hexagonal Ca$_{3}$AgAl$_{3}$Ge$_{2}$ in P$\bar{6}$2m; r2SCAN; absorption cross section per unit volume of a small sphere in water from 400 to 700 nm: 13 μm²/μm³; absorption cross section per unit volume of a small sphere in water from 700 to 1350 nm: 3.7 μm²/μm³
orthorhombic Sr$_{3}$Ag$_{3}$Al$_{8}$ in Immm; r2SCAN; absorption cross section per unit volume of a small sphere in water from 400 to 700 nm: 13 μm²/μm³; absorption cross section per unit volume of a small sphere in water from 700 to 1350 nm: 4.2 μm²/μm³
MAB phase manganese aluminium boride; r2SCAN; absorption cross section per unit volume of a small sphere in water from 400 to 700 nm: 16 μm²/μm³; absorption cross section per unit volume of a small sphere in water from 700 to 1350 nm: 7.1 μm²/μm³
tetragonal SrEuTl$_{2}$ in P4/mmm; r2SCAN; absorption cross section per unit volume of a small sphere in water from 400 to 700 nm: 25 μm²/μm³; absorption cross section per unit volume of a small sphere in water from 700 to 1350 nm: 6.1 μm²/μm³